Computed values

Q: What does HSE06+D3(BJ) give for AuBiOSe (space group P4/nmm)?
A: The ΔEf is -0.55 eV/atom.

Task: estimate the HSE06 + spin-orbit coupling result for holes in the valence band of tricalcium disilicate (Ca₃Si₂O₇) (space group P2₁/c).
Answer: maximum PF/τ at room temperature 6.4 ×10¹⁰ W/(m K² s) and maximum PF/τ at 600 K 8.0 ×10¹⁰ W/(m K² s)

When CdSb6S8I4 (triclinic) is measured, the density is 4.86 g/cm³ (calculated from X-ray cell).
Q: What does r2SCAN+rVV10 give for CdSb₆S₈I₄ (space group P-1)?
A: The energy above hull (E_hull) is 0.0 meV/atom, the atomisation energy per atom is 2.96 eV/atom, the volumetric mass density is 4.89 g/cm3 and the ΔEf with SOC is -0.395 eV/atom.

Q: What does HSE06 + spin-orbit coupling give for free carriers (electrons) in Ca₂Bi₂Se₅ (space group P-3m1)?
A: The thermopower at 900 K for a doping level of 1e+18 cm⁻³ is -405 μV K⁻¹, the thermopower at 900 K for a doping level of 1e+19 cm⁻³ is -324 μV K⁻¹ and the thermopower at 900 K for a doping level of 1e+20 cm⁻³ is -162 μV K⁻¹.

Q: What does r2SCAN+U give for Rb₂Cu₃CoF₁₂ (space group C2/m)?
A: The Co atomic magnetic moment μ(Co) is 3.04 μB.

Task: estimate the PBEsol+DMFT result for dinickel nitride (Ni₂N) (space group Pbcn).
Answer: largest lasting magnetic moment of any d shell in the paramagnetic regime 0.125 μB, maximum short-time (τ = 0) d-shell moment 1.108 μB and QP mass enhancement 1.418

Q: What does HSE06+BSE give for Br₃F (space group Cmc2₁) (at a pressure of 2 GPa)?
A: The binding energy Eb of the lowest-energy direct exciton is 1.221 eV and the lowest bright exciton energy is 2.374 eV.

Q: What does r²SCAN give for Sr16Hg16Cd32O (space group C2/m) (no spin)?
A: The volumetric mass density is 8.02 g/cm3, the atomisation energy per atom is 1.55 eV/atom and the electronic DOS g(EF) is 0.485 per eV per atom.

Q: What does r2SCAN with the coupling to phonons give for Cu₇Ge₂ (space group P-62m)?
A: The electronic heat capacity coefficient γel (r2SCAN functional) is 6.79 mJ/(mol K²).

Q: What does a dielectric-dependent hybrid + spin-orbit coupling give for the β-Al₀.₅In₀.₂₅Ga₁.₂₅O₃/β-Al₁.₂₅In₀.₂₅Ga₀.₅O₃ interface, strained to β-Ga₂O₃ (010)?
A: The conduction band step from the first layer to the second layer is 0.524 eV, the calculated band gap of the first layer is 5.172 eV and the calculated band gap of the second layer is 5.919 eV.

Q: What does r2SCAN+rVV10, against HSE06's band edges give for the point defect Hᵢ in GaAl₃Sb₂As₂ (space group P-4m2)?
A: The donor depth below Ec is 1.17 eV, the acceptor ionization energy is 0.38 eV, the min(ET − EV, EC − ET) for the deepest defect level is 0.38 eV and the ΔE_form(H_i, q = +1) at the VBM is 1.48 eV.

Q: What does r2SCAN+U give for CaLaMo₂O₈ (space group I-4)?
A: The O 2p PDOS per atom integrated over occupied states is 4.8 and the VBM-referenced center of mass of the occupied O 2p partial DOS is -4.60 eV.

Task: estimate the CCSD(T) embedded in RPA+ result for Ge diffusing interstitially in aluminum nitride (AlN) (charge state 0) (remark: r2SCAN's value in the smaller cell, where this and the later corrections are taken, differs from the larger cell's by 0.27 eV; this method missed its lab check).
Answer: ΔEm for migration in the (0 0 1) plane 1.08 eV

Q: What does r²SCAN give for Ag₃AuIn₃O₈ (space group P-1)?
A: The mean Bader charge on silver atoms is 0.57 e, the mean Bader charge on gold atoms is 1.38 e, the mean Bader charge on indium atoms is 1.95 e and the mean Bader charge on oxygen atoms is -1.12 e.

Q: What does r²SCAN give for C49 titanium disilicide (space group Cmcm)?
A: The r.m.s. amplitude of vibration of titanium parallel to the a axis at 298 K is 0.055 Å, the rms displacement u_rms of Ti along [010] at T = 298 K is 0.057 Å, the root mean square atomic displacement (Ti, ∥ c, 298 K) is 0.057 Å, the r.m.s. amplitude of vibration of silicon parallel to the a axis at 298 K is 0.064 Å, the rms displacement u_rms of Si along [010] at T = 298 K is 0.074 Å and the root mean square atomic displacement (Si, ∥ c, 298 K) is 0.062 Å.

Task: estimate the r²SCAN result for TiWSi (space group Pnma).
Answer: absorption cross section per unit volume of a small sphere in water from 400 to 700 nm 12 μm²/μm³ and absorption cross section per unit volume of a small sphere in water from 700 to 1350 nm 4.8 μm²/μm³

Q: What does r²SCAN give for HfZn₂Ga₅ (space group C2/m)?
A: The worst-axis resistivity scaling figure of merit ρ0 × λ is 21.0 ×10⁻¹⁶ Ω m².

Task: estimate the r2SCAN + spin-orbit coupling result for free carriers (electrons) in Ta₂Mo₂O₁₁ (space group R-3m).
Answer: (S²σ/τ)_max at T = 600 K subject to abs(S) ≥ 100 μV/K 11 ×10¹⁰ W/(m K² s)

Task: estimate the OFR2 result for the neutral point defect Mgᵢ in BaMg₆Zn₄ (space group P-6m2) (33-atom supercell, referenced to the pure elements) (remark: doubtful: it includes the strain energy of another functional's geometry).
Answer: E_f 1.39 eV

Task: estimate the r²SCAN result for a (11-21)-oriented HfIrSn surface (space group P-62m) (Ir termination above Sn and, on the other side, 2 Ir termination above 2 Hf).
Answer: average surface energy 1.38 J m⁻² and average tensile surface stress (τ11 + τ22)/2 2.5 N/m

Task: estimate the r²SCAN result for Ca₂HgF₆ (space group Immm).
Answer: electric field gradient Vzz at Ca -0.056 ×10²¹ V/m², calcium electric field gradient (EFG) asymmetry parameter 0.81, absolute value of the nuclear quadrupole coupling constant of calcium 0.056 MHz and highest Ca NQR frequency 0.011 MHz

Q: What does r²SCAN give for Ca2Pt4Ga3As (space group P-4m2)?
A: The optical reflectivity R at 450 nm is 53 %, the optical reflectivity R at 550 nm is 65 %, the optical reflectivity R at 633 nm is 70 % and the optical reflectivity R at 650 nm is 71 %.

Q: What does r²SCAN give for the Ti 2p core level of Al₃TiN₄ (space group Pm-3m) (reference: titanium, in space group 194)?
A: The initial-state contribution to the core-level shift is 0.87 eV.

Q: What does MS1 give for the point defect Zn(Cd) in MgCdHg₂Te₄ (space group R3m) (1-in-4 replacement) (remark: doubtful: it includes the strain energy of another functional's geometry)?
A: The energy of substitution is 0.13 eV.